When Lu2CBr2 (R-3m) is calculated with r2SCAN+rVV10 shifted to the HSE06 gap, the n_o(589 nm) is 2.95 and the refractive index at 589 nm for light polarized along c is 2.69.